Computed values

| crystal | symmetry | system | functional | remark | result | experiment |
|---|---|---|---|---|---|---|
| Sc$_{2}$ZrZn$_{6}$ | P6/mmm | - | r2SCAN | - | width of hyperbolic range 0.00 eV; mean interband ε2 from 800 to 2500 nm 28 | - |
| Be3Mo on amorphous ZrO2 | - | - | r²SCAN with HSE06 band edges | a learned potential made the glass; doubtful | hole barrier 4.08 eV | - |
| SrMgAu$_{2}$Zn | I$\bar{4}$m2 | - | r2SCAN | - | field gradient Vzz (Sr) 3.82 ×10²¹ V/m²; field gradient's asymmetry (Sr) 0.00; quadrupole coupling size (Sr) 28.1 MHz; highest NQR line (Sr) 4.69 MHz; field gradient Vzz (Mg) -0.17 ×10²¹ V/m²; field gradient's asymmetry (Mg) 0.00 | - |
| V$_{4}$GaC$_{2}$S | P$\bar{6}$m2 | - | r2SCAN | - | reflectance (450 nm) 48 %; reflectance (550 nm) 52 %; reflectance (633 nm) 49 %; reflectance (650 nm) 48 % | - |
| BaCu4S4 | P-3m1 | - | r2SCAN | - | density 5.26 g/cm³; energy above competing phases 174 meV/atom; cohesive energy 3.87 eV/atom; states at Fermi level 0.20 per eV per atom | - |
| SnY$_{4}$S$_{7}$ | P$\bar{3}$m1 | - | SCAN+rVV10 | - | volume 25.4 Å³/atom | - |
| TeO$_{3}$(01$\bar{1}$2)/AgInS$_{2}$(101) interface | - | - | r²SCAN+rVV10 with HSE06 band edges | - | valence offset (film less substrate) -2.46 eV; conduction offset (film less substrate) -0.766 eV | - |
| AgRhTeO6 | P-31c | - | r2SCAN | - | field gradient Vzz (Ag) -3.48 ×10²¹ V/m²; field gradient's asymmetry (Ag) 0.74; field gradient Vzz (Rh) -7.50 ×10²¹ V/m²; field gradient's asymmetry (Rh) 0.03; field gradient Vzz (Te) 6.35 ×10²¹ V/m²; field gradient's asymmetry (Te) 0.38 | - |
| YWN$_{3}$ | C2/c | - | r2SCAN | - | electron density of states mass 4.5 m_e; effective density of conduction states at 300 K 2.4e+20 per cm³; distance to the next conduction band 0.00 eV; hole mass 1.1 m_e; hole density of states mass 1.7 m_e; effective density of valence states at 300 K 5.8e+19 per cm³ | - |
| TaO$_{2}$ | I4$_{1}$/amd | - | r2SCAN | - | states at Fermi level with spin-orbit coupling 0.21 per eV per atom; cohesive energy with spin-orbit coupling 7.17 eV/atom | - |
| K2CrCl3F | Immm | - | HSE06 | - | sizes of the largest moments within atomic spheres (Cr) 3.12 μB | - |
| CaLaCuS$_{3}$ | Pnma | - | r2SCAN | - | electron density of states mass 1.7 m_e; effective density of conduction states at 300 K 5.5e+19 per cm³; distance to the next conduction band 0.03 eV; hole mass 0.90 m_e; hole density of states mass 0.90 m_e; effective density of valence states at 300 K 2.1e+19 per cm³ | - |
| Li$_{5}$Ni$_{4}$MnO$_{10}$ | P$\bar{1}$ | - | r²SCAN+U | - | electron density of states mass 2.2 m_e; effective density of conduction states at 300 K 8.1e+19 per cm³; distance to the next conduction band of its spin 0.04 eV; distance to the conduction bottom of the other spin 1.39 eV; hole mass 3.2 m_e; hole density of states mass 3.6 m_e | - |
| Sc3Sb2S | P-3m1 | neutral Sb vacancy, 24-atom cell | AM05 | - | density of states within about 0.4 eV of the Fermi level 0.479 states/eV per atom | - |
| Ba$_{2}$TiTe$_{4}$ | P2$_{1}$/m | - | r²SCAN+rVV10 | - | electron mass (along b) 1.1 m_e; electron mass (at 17° from c) 1.6 m_e; electron mass (at 17° from the normal to the bc plane) 7.5 m_e | - |
| hexagonal VB$_{2}$ | - | - | r2SCAN | - | mean on site force constant (V) 255 N/m; mean on site force constant (B) 309 N/m | - |
| CaSeO$_{3}$ | P2$_{1}$/c | p-type conduction | HSE06 with spin–orbit coupling | - | Seebeck coefficient at 300 K (doping 1e+18 per cm³) 750 μV/K; Seebeck coefficient at 300 K (doping 1e+19 per cm³) 552 μV/K; Seebeck coefficient at 300 K (doping 1e+20 per cm³) 354 μV/K; Seebeck coefficient at 300 K (doping 1e+21 per cm³) 164 μV/K | - |
| FeCoAlGe | F$\bar{4}$3m | - | r2SCAN | - | mean Bader basin volume (Fe) 13.7 Å³; mean Bader basin volume (Co) 13.9 Å³; mean Bader basin volume (Al) 4.8 Å³; mean Bader basin volume (Ge) 13.7 Å³ | - |
| alpha-Al$_{2}$O$_{3}$ | - | nearest-neighbor Cl$_{O}$–Mg$_{Al}$ pair | HSE06 | shallow levels aren't counted | highest stable charge 2 e; lowest stable charge 0 e | - |
| CaAu$_{2}$F$_{12}$ | C2 | - | r²SCAN+rVV10 | - | electrons per atom (filled shells, Au 5d) 7.9; band centre from the valence band top (filled shells, Au 5d) -5.20 eV; electrons per atom (filled shells, F 2p) 5.5; band centre from the valence band top (filled shells, F 2p) -2.35 eV | - |
| C11H9NO2 | P-1 | - | r²SCAN+rVV10 shifted to the HSE06 gap | - | refractive index at long wavelengths 2.03; electronic permittivity 4.10; refractive index at 589 nm 2.38; birefringence at long wavelengths 1.050; birefringence at 589 nm 1.769; onset of direct absorption at 1 per μm 2.58 eV | - |
| Sc$_{3}$Co$_{2}$ZnIn$_{3}$ | P$\bar{6}$ | - | r2SCAN | - | volume 18.3 Å³/atom | - |
| CrGe | P213 | dilute B solute on Ge's site | r2SCAN | - | heat of solution at saturation 2.13 eV; change of volume -11.8 Å³ per solute atom | - |
| Cs$_{4}$P$_{2}$Se$_{9}$ | C2/c | - | r²SCAN+rVV10 | - | energy above hull 0.0 meV/atom; cohesive energy 3.14 eV/atom; density 4.17 g/cm³ | - |
| Ca$_{4}$In$_{2}$Ga | R$\bar{3}$m | - | r2SCAN | - | width of hyperbolic range 0.00 eV; mean interband ε2 from 800 to 2500 nm 36 | - |
| (102) Cu$_{3}$Be surface | P4/mmm | - | PET-MAD, on structures that it relaxed and DFT didn't | on (102), next to Be and Cu | energy of H2O's fragments side by side by a learned potential, which relaxed the structures -1.51 eV | - |
| Rb2CdF2I2 | I4/mmm | -1.5% biaxial strain in the (001) plane, other dimensions held | r2SCAN | - | lowest optical phonon at the zone centre (negative if imaginary) 41.19 cm⁻¹; mean electronic relative permittivity 3.167; long-wavelength refractive index (mean over directions) 1.780; birefringence (extraordinary less ordinary index) 0.141 | - |
| Cu$_{11}$Ga$_{3}$ | Amm2 | - | r2SCAN | - | resistivity times mean free path along worst axis 12.1 ×10⁻¹⁶ Ω m² | - |
| C7H16AgN3O4 | P-1, no. 2 | - | r²SCAN+rVV10 | - | distance to the next valence band 0.00 eV | - |
| Mo$_{3}$C$_{2}$ | P4/mbm | - | PBEsol | - | formation energy 0.18 eV/atom | Mo3C2 (phase not stated): formation enthalpy -64 kJ/mol |
| Sr$_{3}$Ti$_{3}$O$_{8}$ | Pmmm | - | r2SCAN | - | formation energy -3.30 eV/atom | - |
| Ta$_{2}$Te$_{5}$ | P2$_{1}$/m | - | r²SCAN+rVV10 | - | density 8.56 g/cm³; energy above competing phases 18 meV/atom; cohesive energy 4.53 eV/atom; states at Fermi level 0.16 per eV per atom | - |